Calculated properties

When Cd3BeSe4 (No. 215) is calculated with r2SCAN+rVV10, the heat capacity C_v at 50 K is 74.4 J/(mol K), the heat capacity C_v at 100 K is 130.4 J/(mol K), the heat capacity C_v at 200 K is 172.8 J/(mol K), the heat capacity C_v at 298 K is 185.6 J/(mol K), the heat capacity C_v at 600 K is 196.0 J/(mol K) and the heat capacity C_v at 1000 K is 198.4 J/(mol K).
When InAl2As3 (No. 9) is calculated with r2SCAN+rVV10, the heat capacity C_v at 50 K is 38.4 J/(mol K), the heat capacity C_v at 100 K is 79.2 J/(mol K), the heat capacity C_v at 200 K is 121.2 J/(mol K), the heat capacity C_v at 298 K is 135.0 J/(mol K), the heat capacity C_v at 600 K is 145.8 J/(mol K) and the heat capacity C_v at 1000 K is 148.2 J/(mol K).
In experiments on NaBH4 (Fm-3m), the heat capacity is 86.78 J/(mol K) (298 K). When NaBH4 (No. 62) is calculated with r2SCAN meta-GGA, the heat capacity C_v at 50 K is 14.4 J/(mol K), the heat capacity C_v at 100 K is 36.6 J/(mol K), the heat capacity C_v at 200 K is 59.4 J/(mol K), the heat capacity C_v at 298 K is 71.4 J/(mol K), the heat capacity C_v at 600 K is 97.8 J/(mol K) and the heat capacity C_v at 1000 K is 120.0 J/(mol K).
When HoRe2 (No. 194) is calculated with r2SCAN meta-GGA, the heat capacity C_v at 50 K is 29.1 J/(mol K), the heat capacity C_v at 100 K is 56.4 J/(mol K), the heat capacity C_v at 200 K is 69.6 J/(mol K), the heat capacity C_v at 298 K is 72.3 J/(mol K), the heat capacity C_v at 600 K is 74.1 J/(mol K) and the heat capacity C_v at 1000 K is 74.7 J/(mol K).